At the rVV10 level, hexagonal MgSe2Sn [P63mc] shows a volume of the unit cell (8 atoms) of 234.5 Å³. At the HSE06+D3 level, trigonal Br3H2ISc2 [P3m1] shows a volume of the unit cell of 166.8 Å³ and a number of atoms in the cell of 8. According to r2SCAN+rVV10, monoclinic HfPd2Se6 [C2/m] has a volume of the unit cell of 417.5 Å³ and a number of atoms in the cell of 18. According to r2SCAN+D4, triclinic Cl4H4NP [P-1] has a volume of the unit cell (Z = 2) of 368.2 Å³. According to DFT (PBEsol), La2Fe2Si2C [C2/m] has a volume of the unit cell of 239.2 Å³ and a number of atoms in the cell of 14. According to PET-OMAD-S (machine-learned potential), orthorhombic Ge2Si [C2221] has a volume of the unit cell of 461.0 Å³, a number of formula units Z of 8 and a volume per atom of 19.21 Å³. According to r2SCAN meta-GGA, orthorhombic Cu2IrRuZn4 [Amm2] has a volume of the unit cell (16 atoms) of 207.2 Å³. According to r2SCAN+D3(BJ), CdP2 [Pna21] has a volume of the unit cell (12 atoms) of 275.7 Å³ and a volume per atom of 22.97 Å³.